| formula | symmetry | functional | remark | result |
|---|---|---|---|---|
| PtIr2Mg8 | No. 71 | DFT-r2SCAN | - | absorption cross section per unit volume of a small sphere in water from 400 to 700 nm 21 μm²/μm³; absorption cross section per unit volume of a small sphere in water from 700 to 1350 nm 4.3 μm²/μm³ |
| Hf6RuRh | I4/mmm | BLYP | - | calculated band gap E_g 0.00 eV |
| MgCd7Te8 | F-43m | DFT-r2SCAN | - | orientationally averaged static dielectric constant ε(0) 9.9; average polar optical phonon (POP) energy 21 meV; average phonon energy ⟨ħω⟩ 14 meV |
| TeCl4 | C2/c | r2SCANh | - | calculated smallest direct band-gap energy E_g,dir 4.02 eV |
| Ga2Ni4HfSc | No. 187 | DFT-r2SCAN | - | density of states at the Fermi energy 0.65 per eV per atom |
| Ni9La2Ca | No. 160 | DFT-r2SCAN | - | bulk modulus B_0 121 GPa |
| Mo2Rb3Br9 | No. 194 | r2SCAN+U+rVV10 | - | E above hull 0.0 meV per atom; theoretical density 4.34 g/cm^3 |
| Ga2Ti6N | No. 139 | MACE-MPA-0 (machine-learned potential) | doubtful; without LO-TO splitting | highest Γ-point phonon frequency 372 cm⁻¹ |